First-principles data

Formula, Space group, System, Theory, Remark, Result, expt.
CsAuO, Cmcm, -, r2SCAN, -, magnetic moment 0.00 μB per atom, -
HfWSe8, P422, -, PBE, -, lowest optical phonon at the zone centre (negative if imaginary) 91.60 cm⁻¹, -
ordered Cs0.25K0.75Cl, Im-3m, -, LDA, -, static dielectric constant 8.9, -
Cs2PbVBr6, Fm-3m, -, r2SCAN+U+rVV10, -, density 4.78 g/cm³, -
PbCdCl4, I4_1/a, -, r2SCAN+rVV10, -, volume 26.7 Å³ per atom, -
GaBP2, P3m1, -, MACE-MPA-0+D3(BJ) (machine-learned potential), without LO-TO splitting, highest zone-center phonon 545 cm⁻¹, -
BP, P6_3/mmc, "C on the P site, 1 out of 18", rev-vdW-DF2, -, substitution energy 1.42 eV, -
TaTiW2, P4/mmm, -, r2SCAN, -, lowest optical phonon at the zone centre (negative if imaginary) 114.4 cm⁻¹, -
rock-salt BaS, -, -, r2SCAN, -, lattice constant a 6.422 Å; density 4.248 g/cm³; mean distance to the nearest neighbour 3.211 Å; shortest distance from S to its first shell of neighbours 3.211 Å; longest distance from S to its first shell of neighbours 3.211 Å, "a = 6.385 Å (NaCl type), density = 4.25 g/cm³ (cubic, 298 K)"
MgZn2S3, I-4m2, -, revPBE, doubtful: it includes the strain energy of another functional's geometry, formation energy -0.95 eV per atom, -
Ta3Al, P6_3/mmc, -, LDA, -, calculated band gap 0.00 eV, "Ta3Al (phase not stated): band gap = 0 eV (metallic, no gap)"
Fe6SSe5, Pm, "two-dimensional structure, 1 monolayer", rev-vdW-DF2, doubtful, cleavage energy 0.38 J/m², -
LaMnO3, R-3c, -, PBE, -, largest atomic moment 3.28 μB; magnetisation 0.77 T; size of the spin polarisation at Fermi level 93 %; lead of parallel spins over the best other order 31 meV per magnetic atom, LaMnO3 (Pnma): ordered moment = 3.7 μB (for Mn)
CdHgZnTe3, Imm2, -, GLLB-SC, -, hole mass (harmonic mean over directions) 0.109 m_e, -
LiSi8, P-6m2, -, r2SCAN, -, formation energy 0.06 eV per atom, -
NiPt, P2, -, LDA, -, magnetic moment 0.49 μB per atom, "NiPt (disordered, Fm-3m): saturation moment per atom = 0.25 μB (disordered, vibrating sample magnetometer)"
NaLaO2, I4_1/amd, -, r2SCAN+rVV10, -, magnetic moment 0.00 μB per atom, -
MgTlBi, Pnma, -, r2SCAN+rVV10, -, bulk modulus 35 GPa, -
C11b Zr2Cu, -, -, "phonons alone in r2SCAN, at 300 K", -, mean free path of electrons at 300 K in r2SCAN 5.7 nm, -
Ta2CS2, P6_3/mmc, -, r2SCAN+rVV10, -, volume 16.5 Å³ per atom, -
rhombohedral CuI, R-3m, -, rev-vdW-DF2, -, density 5.97 g/cm³, CuI (F-43m): density = 5.63 g/cm³ (298 K)
ZrNiGe, F-43m, same cell size and shape as TiNiGe, PBE, -, largest spin moment on one atom 0.000 μB, -
MnCoSb2, P-3m1, transition: Curie, "PBE linear response, Monte Carlo", -, Curie temperature by linear response 302 K, -
low quartz (SiO2), -, -1.5% (0001) biaxial strain, Vashishta (force field), -, "energy relative to the unstrained cell 1.344 meV/atom; mean in-plane stress, positive in tension -1.169 GPa", -
cubic K2PdBr6, -, -, r2SCAN+rVV10, -, magnetic moment 0.00 μB per atom, -
CsZnScS3, Cmcm, -, HSE06, -, calculated band gap 3.18 eV, -
Al3PAs2, Imm2, under uniaxial strain of +2% in the [010] direction, PBEsol+SOC, -, hole mass (harmonic mean over directions) 0.272 m_e, -
InTe, Fm-3m, at 2 GPa, r2SCAN, -, phonon-limited resistivity at 300 K 18.7 μΩ cm, -
SbB3O6, C2, -, HSE06, -, calculated least direct gap 5.80 eV; density 3.66 g/cm³; energy above competing phases -33 meV/atom, -
PdNiSi2, P2_1, -0.5% (010) biaxial strain, PBE, -, longest distance from Pd to its first shell of neighbours 3.079 Å; strain normal to the (010) plane 0.830 %, -
Pd2In3, P-3m1, -, PET-OMAD-S (machine-learned potential), -, volume 19.6 Å³ per atom, -
"Hg in 1000 nm of Ga19In17N36, doped to 3e16 cm⁻³", -, -, VASP (PBE+U), -, level above the valence edge 0.7167 eV; open-circuit voltage 1.34 V, -